Task: estimate the r2SCAN result for Ca2MgZn2 in C2/c.
Answer: Mg quadrupolar coupling constant CQ (absolute value) 2.85 MHz, highest Mg NQR frequency 0.763 MHz, principal EFG component Vzz at the Zn site 2.03 ×10²¹ V/m², quadrupole asymmetry parameter for zinc 0.71, Zn quadrupolar coupling constant CQ (absolute value) 5.98 MHz and highest Zn NQR frequency 1.66 MHz

Q: What does r2SCAN + SOC give for ScInVCl6 in P-31c?
A: The MAE is -0.012 meV per magnetic atom.

Q: What does r2SCAN with HSE06 band edges give for an O self-interstitial in ilmenite ZnSnO3?
A: The transition level ε(2+/+) measured down from the CBM is 2.77 eV, the transition level ε(+/0) measured from the VBM is 1.23 eV, the transition level ε(+/0) measured down from the CBM is 2.13 eV, the transition level ε(0/2−) measured from the VBM is 2.91 eV and the transition level ε(0/2−) measured down from the CBM is 0.45 eV.

Q: What does PBEsol give for SrMgAl2Ge2 in P-3m1?
A: The electrical resistivity at 300 K is 15 μΩ-cm.

Task: estimate the r2SCAN result for Y4GaSn3 in Pmm2.
Answer: principal EFG component Vzz at the Ga site -5.67 ×10²¹ V/m², quadrupole asymmetry parameter for gallium 0.56, Ga quadrupolar coupling constant CQ (absolute value) 23.4 MHz and highest Ga NQR frequency 12.3 MHz

Task: estimate the r2SCAN + SOC result for MnBe12 in I4/mmm.
Answer: magnetic anisotropy energy density -0.074 MJ/m³, MAE -0.049 meV per magnetic atom and spin-only magnetisation 0.23 T

Q: What does r2SCAN give for RhSi3P3 in P1?
A: The incompressibility is 132 GPa.

Task: estimate the r2SCAN + SOC result for Sr3AlSb3 in Cmce (remark: The undoped crystal's own electrons and holes change the coefficient by 10 μV/K or more up to 10¹⁹ per cm³ at 900 K, and the second set's often at heavier doping and lower temperature too. Those values hang on the gap, and on giving electrons and holes the same relaxation time. r2SCAN usually makes a gap too narrow. HSE06 gives these bands a gap of 0.83 eV).
Answer: intrinsic carrier conc. (T = 300 K) 3.4e+13 cm⁻³, intrinsic carrier conc. (T = 600 K) 6.7e+16 cm⁻³ and intrinsic carrier conc. (T = 900 K) 1.3e+18 cm⁻³

Task: estimate the r2SCAN result for Li3Ge3P7 in P21/m.
Answer: convex hull distance ΔE_hull 6 meV/atom, cohesive energy (E_coh) 3.41 eV atom⁻¹ and mass per unit volume 2.96 g/cm3

Task: estimate the r2SCAN+rVV10 result for CsKAuP in P21/m.
Answer: convex hull distance ΔE_hull 14 meV/atom, cohesive energy (E_coh) 2.84 eV atom⁻¹, mass per unit volume 5.41 g/cm3 and ΔEf with SOC -0.568 eV atom⁻¹

Q: What does r2SCAN give for BiRhTe in P21/c?
A: The mean Bi Bader volume is 26.3 Å3, the mean Rh Bader volume is 19.3 Å3 and the mean Te Bader volume is 28.0 Å3.

Q: What does r2SCAN shifted to the HSE06 gap give for NaCaTaO4 in Cmcm?
A: The optical absorption edge at 1 μm⁻¹ (direct transitions only) is 6.18 eV, the computed absorption onset energy minus bandgap is 0.58 eV, the optical absorption edge at 10 μm⁻¹ (direct transitions only) is 7.20 eV, the 589 nm absorption coefficient due to k-conserving transitions is 0.00 per μm and the ideal solar cell efficiency for a 0.5 μm thick absorber with direct absorption only is 0.0 %.

Q: What does r2SCAN give for Tm5NiPb3 in P63/mcm?
A: The wavelength of the reflectance dip is 540 nm and the dip reflectance is 45 %.

Q: What does r2SCAN give for α-Na2PtO3 (at 300 K)?
A: The Λ_median of heat-carrying phonons is 38 nm, the median group velocity vg of the heat carriers is 2.9 km s⁻¹ and the median lifetime of the phonons responsible for heat conduction is 12 ps.

Task: estimate the r2SCAN with HSE06's shift result for amorphous Ge44Te56 oxide (remark: a learned potential made the glass).
Answer: computed Tauc gap 3.919 eV and refractive index at a wavelength of 633 nm 1.997

Task: estimate the r2SCAN result for Ti4CoIn3 in P4/mmm.
Answer: shortest Ti–Co bond length 2.59 Å, shortest In–In bond length 2.98 Å and shortest Ti–Ti bond length 2.98 Å